Calculated properties

Ta10IrPd (space group P-1) by r2SCAN+SOC → volume of the conventional unit cell (Z = 1) 207.9 Å³
Cu2MgPd3 (space group P-3m1, No. 164) by PET-OMat-S (machine-learned potential) → volume of the conventional unit cell (Z = 1) 85.53 Å³
O3Sn2 (space group P2_1/c, No. 14) by MACE-MPA-0 (machine-learned potential) → unit cell volume (20 atoms) 291.3 Å³, volume per atom 14.56 Å³
HfN (space group P6_3/mmc, No. 194) by DFT (PBE) → unit-cell volume 46.73 Å³, number of atoms in the cell 4, volume per atom 11.68 Å³
L12 Fe3Ga (space group Pm-3m) by MACE-MPA-0 (machine-learned potential) → unit cell volume 49.04 Å³, number of formula units Z 1
ClCs2HO (space group P2_1/m, No. 11) by r2SCAN meta-GGA → unit cell volume 285.3 Å³, number of formula units Z 2
Fr2Na3LiP2 (space group Pm) by r2SCAN meta-GGA → cell volume V 249.0 Å³, number of formula units Z 1
In2Mo3O12 (space group C2, No. 5) by DFT (PBE) → cell volume (Z = 2) 757.5 Å³, volume per atom 22.28 Å³
CCr2N2Ti (space group P3m1, No. 156) by r2SCAN+rVV10 → unit-cell volume 51.47 Å³, number of atoms in the cell 6
LaS2 (space group C2/m) by DFT-LDA → volume of the conventional unit cell (12 atoms) 294.9 Å³
rutile-type F2Fe by PBE+D3 (remark: D3 may have made this false) → unit-cell volume 73.44 Å³, number of formula units Z 2
Ba3Bi2N7 (space group I4/mmm) by MACE-MPA-0 (machine-learned potential) → conventional cell volume (24 atoms) 450.9 Å³, volume per atom 18.79 Å³
Ca8CdTl2 (space group C2/m, No. 12) by r2SCAN meta-GGA → volume of the unit cell 737.2 Å³, number of formula units Z 2, volume per atom 33.51 Å³
olivine-type Cd2GeO4 by DFT (PBE) → volume of the conventional unit cell (Z = 4) 401.0 Å³
LiCmW2O8 (space group P-1, No. 2) by r2SCAN meta-GGA → cell volume V 308.4 Å³, number of atoms in the cell 24
IrMn3 (space group P4/mmm, No. 123) by r2SCAN meta-GGA → cell volume 55.56 Å³, number of atoms in the cell 4, volume per atom 13.89 Å³
W3Sn (space group Pm-3n) by DFT-LDA → conventional cell volume 128.8 Å³, number of formula units Z 2
Be3Cd16S20Sn (space group I-4, No. 82) by r2SCANh → conventional cell volume (Z = 2) 1883 Å³
RbFe4Sb12 (space group Im-3) by r2SCAN meta-GGA → unit cell volume (Z = 2) 799.3 Å³
Mo3Se7Te3Ti2 (space group P3m1, No. 156) by r2SCAN+rVV10 → unit cell volume 339.6 Å³, number of atoms in the cell 15
BCTa2 (space group P-6m2, No. 187) by HSE06 hybrid DFT → volume of the unit cell (Z = 1) 54.29 Å³
O3SnZn (space group P4/mbm, No. 127) by r2SCAN meta-GGA → unit cell volume 117.6 Å³, number of atoms in the cell 10, volume per atom 11.76 Å³
Cr2KTe4 (space group P2/m, No. 10) by r2SCAN+rVV10 → unit cell volume (Z = 1) 219.4 Å³
wurtzite ClLi by PBEsol+D3(BJ) → unit cell volume 78.61 Å³, number of formula units Z 2